Simulation summary

Formula, Method, Remark, Effective work function [eV], Work function of the parted electrode [eV], Unrelaxed work of separation [J/m²]
Ti3Sn gate on SiO2, DFT-r2SCAN, a learned potential made the glass, 4.098, 4.007, 0.911